Computed values

Q: What does r2SCAN give for WRe₃Be₈ in No. 156?
A: The energy above hull is 0.0 meV/atom, the cohesive energy is 5.48 eV/atom, the states at Fermi level is 0.24 per eV per atom, the unenhanced Sommerfeld coefficient is 6.7 mJ/(mol K²), the density is 11.41 g/cm³ and the formation energy with spin-orbit coupling is -0.392 eV/atom.

Q: What does r2SCAN give for Sc5TaRh6 in Cmmm?
A: The energy above hull is 35 meV/atom, the cohesive energy is 6.01 eV/atom, the states at Fermi level is 0.71 per eV per atom, the unenhanced Sommerfeld coefficient is 19.9 mJ/(mol K²), the density is 8.57 g/cm³ and the formation energy with spin-orbit coupling is -0.947 eV/atom.

Q: What does r2SCAN give for Mg₂Zr₃TaN₆ in No. 12?
A: The energy above hull is 69 meV/atom, the cohesive energy is 6.36 eV/atom, the states at Fermi level is 0.28 per eV per atom, the unenhanced Sommerfeld coefficient is 7.8 mJ/(mol K²), the density is 7.26 g/cm³ and the formation energy with spin-orbit coupling is -1.593 eV/atom.

Task: estimate the r2SCAN+rVV10 result for LaAuTeS in No. 166.
Answer: energy above hull 99 meV/atom, cohesive energy 4.79 eV/atom, states at Fermi level 0.014 per eV per atom, unenhanced Sommerfeld coefficient 0.12 mJ/(mol K²), density 7.28 g/cm³ and formation energy with spin-orbit coupling -1.378 eV/atom

Q: What does r2SCAN give for HfCoP in P21/m?
A: The energy above hull is 33 meV/atom, the cohesive energy is 5.89 eV/atom, the states at Fermi level is 0.31 per eV per atom, the unenhanced Sommerfeld coefficient is 2.16 mJ/(mol K²), the density is 11.07 g/cm³ and the formation energy with spin-orbit coupling is -1.066 eV/atom.

Task: estimate the r2SCAN result for C14 LuTc₂.
Answer: energy above hull 0.0 meV/atom, cohesive energy 5.90 eV/atom, states at Fermi level 1.08 per eV per atom, unenhanced Sommerfeld coefficient 7.65 mJ/(mol K²) and density 11.65 g/cm³

Q: What does r2SCAN give for Zr₆SnBi in No. 38?
A: The energy above hull is 36 meV/atom, the cohesive energy is 5.30 eV/atom, the states at Fermi level is 0.66 per eV per atom, the unenhanced Sommerfeld coefficient is 12.40 mJ/(mol K²), the density is 8.01 g/cm³ and the formation energy with spin-orbit coupling is -0.321 eV/atom.

Q: What does r2SCAN give for Mg₂NiCu in No. 225?
A: The energy above hull is 66 meV/atom, the cohesive energy is 3.06 eV/atom, the states at Fermi level is 0.41 per eV per atom, the unenhanced Sommerfeld coefficient is 3.84 mJ/(mol K²) and the density is 4.92 g/cm³.

Task: estimate the r2SCAN result for Co₃Ru in No. 187.
Answer: energy above hull 150 meV/atom, cohesive energy 4.97 eV/atom, states at Fermi level 0.63 per eV per atom, unenhanced Sommerfeld coefficient 5.92 mJ/(mol K²) and density 9.97 g/cm³

Task: estimate the r2SCAN result for Y₂Pd₃PtAl₂ in No. 156.
Answer: energy above hull 13 meV/atom, cohesive energy 5.23 eV/atom, states at Fermi level 0.53 per eV per atom, unenhanced Sommerfeld coefficient 9.92 mJ/(mol K²), density 8.28 g/cm³ and formation energy with spin-orbit coupling -1.043 eV/atom

Q: What does r2SCAN give for Y3Al2Ge4 in P-1?
A: The energy above hull is 97 meV/atom, the cohesive energy is 4.53 eV/atom, the states at Fermi level is 0.39 per eV per atom, the unenhanced Sommerfeld coefficient is 8.28 mJ/(mol K²) and the density is 5.43 g/cm³.

Q: What does r2SCAN give for La₆YAl₂ in No. 12?
A: The energy above hull is 46 meV/atom, the cohesive energy is 4.06 eV/atom, the states at Fermi level is 0.86 per eV per atom, the unenhanced Sommerfeld coefficient is 18.36 mJ/(mol K²) and the density is 5.46 g/cm³.

Q: What does r2SCAN give for Ca₃LaPt₂ in No. 26?
A: The energy above hull is 47 meV/atom, the cohesive energy is 4.41 eV/atom, the states at Fermi level is 0.70 per eV per atom, the unenhanced Sommerfeld coefficient is 9.96 mJ/(mol K²), the density is 6.68 g/cm³ and the formation energy with spin-orbit coupling is -0.796 eV/atom.

Task: estimate the r2SCAN result for V4SnGeN2 in P-6m2.
Answer: energy above hull 105 meV/atom, cohesive energy 5.17 eV/atom, states at Fermi level 0.66 per eV per atom, unenhanced Sommerfeld coefficient 12.56 mJ/(mol K²), density 6.85 g/cm³ and formation energy with spin-orbit coupling -0.744 eV/atom

Task: estimate the r2SCAN result for ZrCuZnSn in No. 47.
Answer: energy above hull 62 meV/atom, cohesive energy 3.88 eV/atom, states at Fermi level 0.33 per eV per atom, unenhanced Sommerfeld coefficient 3.12 mJ/(mol K²), density 8.02 g/cm³ and formation energy with spin-orbit coupling -0.296 eV/atom

Task: estimate the r2SCAN result for MgAg₁₄Ge in No. 38.
Answer: energy above hull 35 meV/atom, cohesive energy 2.86 eV/atom, states at Fermi level 0.28 per eV per atom, unenhanced Sommerfeld coefficient 10.7 mJ/(mol K²) and density 9.60 g/cm³

Task: estimate the r2SCAN result for NbMnRuGa in No. 216.
Answer: energy above hull 81 meV/atom, cohesive energy 5.03 eV/atom, states at Fermi level 0.21 per eV per atom, unenhanced Sommerfeld coefficient 1.96 mJ/(mol K²) and density 8.93 g/cm³

Task: estimate the r2SCAN+rVV10 result for Au₂SnTe in No. 11.
Answer: energy above hull 105 meV/atom, cohesive energy 3.44 eV/atom, states at Fermi level 0.27 per eV per atom, unenhanced Sommerfeld coefficient 2.56 mJ/(mol K²), density 11.18 g/cm³ and formation energy with spin-orbit coupling -0.026 eV/atom

Task: estimate the r2SCAN result for BaRuSn₃ in No. 107.
Answer: energy above hull 53 meV/atom, cohesive energy 4.04 eV/atom, states at Fermi level 0.78 per eV per atom, unenhanced Sommerfeld coefficient 9.15 mJ/(mol K²), density 7.34 g/cm³ and formation energy with spin-orbit coupling -0.416 eV/atom

Task: estimate the r2SCAN result for Pd₂GaAs in No. 14.
Answer: energy above hull 42 meV/atom, cohesive energy 3.97 eV/atom, states at Fermi level 0.26 per eV per atom, unenhanced Sommerfeld coefficient 2.44 mJ/(mol K²) and density 9.11 g/cm³

Q: What does r2SCAN give for KRu₂(P₂O₇)₂ in No. 2?
A: The energy above hull is 0.0 meV/atom, the cohesive energy is 5.21 eV/atom, the states at Fermi level is 0.22 per eV per atom, the unenhanced Sommerfeld coefficient is 10.9 mJ/(mol K²) and the density is 3.74 g/cm³.

Task: estimate the r2SCAN result for Cr₂MnRuN in No. 38.
Answer: energy above hull 213 meV/atom, cohesive energy 4.45 eV/atom, states at Fermi level 0.57 per eV per atom, unenhanced Sommerfeld coefficient 6.75 mJ/(mol K²) and density 7.72 g/cm³

Q: What does r2SCAN give for IrPdZn₅ in No. 123?
A: The energy above hull is 98 meV/atom, the cohesive energy is 2.91 eV/atom, the states at Fermi level is 0.31 per eV per atom, the unenhanced Sommerfeld coefficient is 5.11 mJ/(mol K²), the density is 9.82 g/cm³ and the formation energy with spin-orbit coupling is -0.245 eV/atom.

Task: estimate the r2SCAN+rVV10 result for SiTeSe in No. 12.
Answer: energy above hull 112 meV/atom, cohesive energy 3.52 eV/atom, states at Fermi level 0.35 per eV per atom, unenhanced Sommerfeld coefficient 2.46 mJ/(mol K²), density 4.41 g/cm³ and formation energy with spin-orbit coupling -0.182 eV/atom

Q: What does r2SCAN give for Nb₅P₄ in No. 87?
A: The energy above hull is 179 meV/atom, the cohesive energy is 5.95 eV/atom, the states at Fermi level is 0.37 per eV per atom, the unenhanced Sommerfeld coefficient is 7.83 mJ/(mol K²) and the density is 6.07 g/cm³.

Q: What does r2SCAN+rVV10 give for La₅SiTe₄ in No. 87?
A: The energy above hull is 9 meV/atom, the cohesive energy is 5.29 eV/atom, the states at Fermi level is 0.54 per eV per atom, the unenhanced Sommerfeld coefficient is 12.8 mJ/(mol K²), the density is 6.17 g/cm³ and the formation energy with spin-orbit coupling is -1.684 eV/atom.

Task: estimate the r2SCAN result for Ca₂Au₃Al in No. 8.
Answer: energy above hull 18 meV/atom, cohesive energy 3.77 eV/atom, states at Fermi level 0.50 per eV per atom, unenhanced Sommerfeld coefficient 7.02 mJ/(mol K²), density 8.82 g/cm³ and formation energy with spin-orbit coupling -0.778 eV/atom

Task: estimate the r2SCAN+rVV10 result for Zr₂TaSe₆ in No. 12.
Answer: energy above hull 41 meV/atom, cohesive energy 5.38 eV/atom, states at Fermi level 0.31 per eV per atom, unenhanced Sommerfeld coefficient 6.57 mJ/(mol K²), density 6.21 g/cm³ and formation energy with spin-orbit coupling -1.317 eV/atom

Q: What does r2SCAN give for MoSn₂ in No. 180?
A: The energy above hull is 61 meV/atom, the cohesive energy is 3.99 eV/atom, the states at Fermi level is 0.40 per eV per atom, the unenhanced Sommerfeld coefficient is 2.82 mJ/(mol K²), the density is 8.86 g/cm³ and the formation energy with spin-orbit coupling is 0.064 eV/atom.

Q: What does r2SCAN give for Sr8In2Si in Immm?
A: The energy above hull is 94 meV/atom, the cohesive energy is 2.45 eV/atom, the states at Fermi level is 0.26 per eV per atom, the unenhanced Sommerfeld coefficient is 6.6 mJ/(mol K²) and the density is 3.73 g/cm³.

Task: estimate the r2SCAN result for CaYZn10 in Pmmm.
Answer: energy above hull 0.0 meV/atom, cohesive energy 2.05 eV/atom, states at Fermi level 0.30 per eV per atom, unenhanced Sommerfeld coefficient 8.4 mJ/(mol K²) and density 6.46 g/cm³

Q: What does r2SCAN give for Hf₂Zr₂Ti₃ in No. 12?
A: The energy above hull is 112 meV/atom, the cohesive energy is 5.36 eV/atom, the states at Fermi level is 1.10 per eV per atom, the unenhanced Sommerfeld coefficient is 18.13 mJ/(mol K²), the density is 7.95 g/cm³ and the formation energy with spin-orbit coupling is 0.088 eV/atom.